DFT results

When Pb$_{2}$SeBr$_{2}$ in P-3m1 is calculated with r2SCAN+rVV10, the volume of the conventional unit cell (Z = 1) is 162.9 Å³ and the volume per atom is 32.58 Å³.
We ran r2SCAN+rVV10 on YPSe3 in P212121 and found that its volume of the conventional unit cell (Z = 4) is 492.6 Å³ and its volume per atom is 24.63 Å³.
When Fe$_{2}$Co$_{3}$Pd$_{4}$ intermetallic in C2/m is calculated with PBEsol, the volume of the conventional unit cell (Z = 2) is 228.4 Å³.
When ScWN$_{3}$ (scandium tungsten nitride) in Pnma is calculated with r²SCAN, the volume of the conventional unit cell is 217.2 Å³ and the number of atoms in the cell is 20.
We ran r²SCAN on ZrIr$_{5}$AuAl$_{3}$ intermetallic in P4/mmm and found that its volume of the conventional unit cell (Z = 2) is 292.2 Å³.
We ran BEEF-vdW on Sr$_{2}$In$_{3}$Sn intermetallic in Cm and found that its volume of the conventional unit cell (Z = 2) is 383.2 Å³.
We ran r²SCAN on La$_{2}$RuVO$_{6}$ (lanthanum ruthenium vanadium oxide) in P2$_{1}$/c and found that its volume of the conventional unit cell (Z = 2) is 243.8 Å³.
When ThZnAs$_{2}$ (thorium zinc arsenide) in P3m1 is calculated with r²SCAN, the volume of the conventional unit cell (Z = 1) is 104.0 Å³ and the volume per atom is 26.00 Å³.